Calculated properties

r²SCAN run on SrTa2O6 (P4/mmm), +2% biaxial strain in the (001) plane (remark: doubtful) finished: conduction-band effective mass = 0.44 m0
r²SCAN run on BiGa2O6As (C2/c) finished: conduction-band effective mass = 0.55 m0